Calculated properties

r²SCAN run on Si2N2O (Cmc21), Al on Si's site next to O on N's site finished: metastable charge-state transition level (0/−1) referenced to the VBM = 5.28 eV
r²SCAN run on wurtzite AlN (P63mc), interstitial H next to interstitial N (remark: H_i–N_i(-4) may not be converged) finished: metastable charge-state transition level (−3/−4) referenced to the VBM = 4.05 eV
r²SCAN run on α-quartz SiO2 (P3221), Hf at the Si position next to a Cu interstitial (remark: the host may rearrange around Hf_Si–Cu_i(-1)) finished: metastable charge-state transition level (0/−1) referenced to the VBM = 4.09 eV
r²SCAN run on beta-Ga2O3 (C2/m), Be at the Ga position next to S at the O position finished: metastable charge-state transition level (+3/+2) referenced to the VBM = 1.25 eV, metastable charge-state transition level (+2/+1) referenced to the VBM = 0.42 eV, metastable charge-state transition level (+1/0) referenced to the VBM = 1.12 eV, metastable charge-state transition level (0/−1) referenced to the VBM = 1.22 eV
HSE06 run on 4H-SiC, B at the C position next to Sc at the Si position (remark: B_C–Sc_Si(+3) can rearrange into a lower defect; B_C–Sc_Si(+3) has rearranged away from the named sites; B_C–Sc_Si can rearrange into a lower defect) finished: metastable charge-state transition level (+3/+2) referenced to the VBM = 0.29 eV, metastable charge-state transition level (+3/+2) under the CBM = 2.85 eV
HSE06 run on InGaZnO4 (P2/m), Sn on In's site next to a vacancy of In, an ordered alloy (remark: the host may rearrange around Sn_In–v_In(+1)) finished: metastable charge-state transition level (+1/0) referenced to the VBM = 1.23 eV, metastable charge-state transition level (+1/0) under the CBM = 1.75 eV
HSE06 run on gallium nitride (GaN), F at the N position next to P at the N position finished: metastable charge-state transition level (+2/+1) referenced to the VBM = 2.53 eV, metastable charge-state transition level (+2/+1) under the CBM = 0.66 eV, metastable charge-state transition level (+1/0) referenced to the VBM = 2.00 eV, metastable charge-state transition level (+1/0) under the CBM = 1.19 eV
r²SCAN run on β-Si3N4 (P63/m), P at the Si position (remark: some electrons of P_Si(-3) may be the host's own) finished: metastable charge-state transition level (−2/−3) referenced to the VBM = 4.10 eV